Computed values

Nb3Mn2FeB4 (#59) was studied in r2SCAN, where its unit cell volume (20 atoms) equals 227.6 Å³.
Within rigid-ion Morse (force field), Ba2TiSnO6 (#99) (remark: doubtful) is found to have a unit cell volume (10 atoms) of 134.2 Å³ and a volume per atom of 13.42 Å³.
Within PBE, PtP (#194) is found to have a cell volume V of 64.32 Å³ and a number of formula units Z of 2.
Within rev-vdW-DF2, YZnPTe (#166) is found to have a unit cell volume (hexagonal axes) of 599.8 Å³ and a number of atoms in the cell of 24.
ordered Al0.125In0.75Ga0.125N (#156) was studied in PET-OMAD-S (machine-learned potential), where its cell volume V equals 229.8 Å³ and its number of atoms in the cell equals 16.
HfWO5 (#107) was studied in PBE, where its volume of the conventional unit cell equals 275.3 Å³, its number of atoms in the cell equals 14 and its volume per atom equals 19.67 Å³.
Within r2SCAN, Ca3Ag2AuPSb2 (Amm2) is found to have a conventional cell volume of 418.2 Å³ and a number of atoms in the cell of 18.
Within r²SCAN+rVV10, AgSbBr4 (#10) is found to have a unit cell volume (6 atoms) of 181.7 Å³.
LaRu2Ge (#63) was studied in PBEsol, where its unit-cell volume (Z = 4) equals 308.4 Å³.
Within r2SCAN, VW3 (#71) is found to have a cell volume V of 121.7 Å³ and a number of atoms in the cell of 8.
ZrMoSe4 (#8) was studied in rVV10, where its conventional cell volume (12 atoms) equals 278.3 Å³.
Rb3Mn2Se4 (#15) was studied in r²SCAN+rVV10, where its volume of the conventional unit cell (Z = 4) equals 1125 Å³.
Within PBEsol, spinel Y2CdSe4 (#227) is found to have a cell volume V of 1562 Å³, a number of atoms in the cell of 56 and a volume per atom of 27.89 Å³.
α-cristobalite SiO2 (P41212) was studied in PBE, where its conventional cell volume (Z = 4) equals 183.1 Å³.
Within r²SCAN0, Sr6SnSiNF (#216) is found to have a volume of the conventional unit cell of 1091 Å³, a number of formula units Z of 4 and a volume per atom of 27.28 Å³.
Within HSE06, SrYF5 (#12) is found to have a unit-cell volume (14 atoms) of 278.6 Å³.
Within MACE-MPA-0 (machine-learned potential), Au3Br2I (#139) (remark: doubtful: it relaxed to a cell whose proportions differ from the given one's by over 8%) is found to have a volume of the conventional unit cell (Z = 2) of 323.7 Å³ and a volume per atom of 26.97 Å³.
K3RbSr4Bi4 (I4mm) was studied in PBEsol, where its unit cell volume equals 1081 Å³ and its number of formula units Z equals 2.
Within r2SCAN, Sc3Al2AgSe8 (#160) is found to have a unit cell volume (hexagonal axes, 42 atoms) of 1003 Å³ and a volume per atom of 23.88 Å³.
Within HSE06, MgBe2S3 (R3m) is found to have a unit cell volume (hexagonal axes) of 287.6 Å³ and a number of atoms in the cell of 18.
Ba3MoOSe4 (#12) was studied in r2SCAN, where its unit cell volume equals 2141 Å³ and its number of formula units Z equals 8.
Zr3SiO (Cmcm) was studied in r2SCAN, where its cell volume equals 330.0 Å³, its number of atoms in the cell equals 20 and its volume per atom equals 16.50 Å³.
Within PBEsol, In2Al2N3Sb (#6) is found to have a unit cell volume (Z = 1) of 132.1 Å³.
Within PBE, Tl2Hg3Te4 (#15) is found to have a cell volume (Z = 4) of 1278 Å³.
Within r2SCAN, LaAu5Al2 (Immm) is found to have a unit cell volume (Z = 2) of 319.5 Å³.
Within r²SCAN+rVV10, Ag2GeTe3 (Cc) is found to have a unit cell volume of 732.0 Å³ and a number of formula units Z of 4.
Zr12Cu3Ni (#139) was studied in r²SCAN+rVV10, where its cell volume (Z = 2) equals 636.3 Å³.
Within MACE-MPA-0 (machine-learned potential), ZnCuHf2O6 (#146) is found to have a unit cell volume (hexagonal axes, 30 atoms) of 354.9 Å³.
K2Sc2HfSe6 (#12) was studied in r²SCAN+rVV10, where its unit cell volume (Z = 2) equals 602.1 Å³.
CoCu2Al2 (#44) was studied in r2SCAN, where its conventional cell volume equals 123.2 Å³, its number of atoms in the cell equals 10 and its volume per atom equals 12.32 Å³.
Within HSE06, Zr6C2N (#162) is found to have a volume of the unit cell (9 atoms) of 152.3 Å³.
Within PET-OMAD-S (machine-learned potential), ordered Cs1.5Rb0.5Te (#115) is found to have a unit cell volume (6 atoms) of 329.7 Å³.